{"formula": "LiAgSiS3", "sg": "P21/c", "xc": "r²SCAN+rVV10", "unit cell volume [Å³]": 499.9, "number of formula units Z": 4}
{"formula": "Ni5 Pd1 Pt6", "sg": "#71", "xc": "PET-OMat-S (machine-learned potential)", "unit cell volume [Å³]": 328.6, "number of formula units Z": 2, "volume per atom [Å³]": 13.69}
{"formula": "C1 F1 I3", "sg": "#62", "xc": "rVV10", "cell volume (Z = 4) [Å³]": 615.0, "volume per atom [Å³]": 30.75}
{"formula": "Al1 At1 Te1", "sg": "#62", "xc": "r²SCAN", "cell volume (Z = 4) [Å³]": 465.6}
{"formula": "Mg2ZnO3", "sg": "Ama2", "xc": "PBEsol", "unit cell volume [Å³]": 348.1, "number of formula units Z": 4, "volume per atom [Å³]": 14.50}
{"formula": "SrMn2F10", "sg": "Pc", "xc": "PBE+U", "cell volume [Å³]": 427.4, "number of formula units Z": 2}
{"formula": "Co1 Nb4 Ru5", "sg": "#12", "xc": "PBEsol", "unit cell volume [Å³]": 295.4, "number of atoms in the cell": 20, "volume per atom [Å³]": 14.77}
{"formula": "chalcopyrite MgSiP2", "sg": "#122", "xc": "PET-MAD-S 1.6 (machine-learned potential)", "volume of the conventional unit cell (Z = 4) [Å³]": 335.6}